Simulation summary

compound  space group  case  theory  result
YScNi2Si4 (yttrium scandium nickel silicide)  Amm2, #38  -  DFT-r2SCAN  interband ε2 (3 eV) 14; interband ε2 (5 eV) 9.8
BiF5 (bismuth fluoride)  I4/m, #87  Hf substituting for Bi  r2SCAN+rVV10 with HSE06 band edges  zero phonon line (hole capture at charge -1) 2.75 eV